* Li1 P1 S4 Zn1 (I-4, tetragonal): HSE06+BSE binding energy E_bind of the lowest momentum-direct exciton 0.883 eV, refractive index n at 589 nm with electron-hole interaction 2.352
* Ce2Ir7 intermetallic (R-3m, rhombohedral): r²SCAN Ce-5d N(EF) per eV per Ce atom 0.32, Ce-4f N(EF) per eV per Ce atom 1.03, Ir-5d N(EF) per eV per Ir atom 0.69